* orthorhombic ZrV2S in Cmcm: GGA-PBEsol unit cell volume 229.4 Å³, number of atoms in the cell 16
* orthorhombic YGa4N5 in Pca21: r2SCAN meta-GGA unit cell volume (Z = 8) 984.8 Å³
* InBSF4 in F-43m: GGA-PBEsol unit cell volume (28 atoms) 353.3 Å³, volume per atom 12.62 Å³
* Ge2C3 in R3m: rev-vdW-DF2 unit cell volume (hexagonal axes) 337.6 Å³, number of atoms in the cell 30
* orthorhombic HfV3N4 in Pmm2: r2SCAN meta-GGA unit cell volume (8 atoms) 74.41 Å³, volume per atom 9.301 Å³
* tetragonal Pd4Zn2GaSn in P4/mmm: r2SCAN meta-GGA unit cell volume (Z = 1) 120.5 Å³, volume per atom 15.07 Å³
* monoclinic HfO2 in C2/m: PBE0 unit cell volume 348.5 Å³, number of formula units Z 8, volume per atom 14.52 Å³
* monoclinic MgCd2SeTe2 in Cm: r2SCAN meta-GGA unit cell volume 388.4 Å³, number of formula units Z 2
* Ca3Al3TaSi2O14 in P321: HSE06 hybrid DFT unit cell volume (23 atoms) 274.4 Å³
* trigonal KYMg2Se4 in P-3m1: r2SCAN meta-GGA unit cell volume 222.3 Å³, number of formula units Z 1
* orthorhombic MgCu3O4 in Cmmm: SOGGA (remark: doubtful) unit cell volume 149.9 Å³, number of formula units Z 2
* HgCdZnF6 in P-31c: r2SCAN meta-GGA unit cell volume 251.1 Å³, number of atoms in the cell 18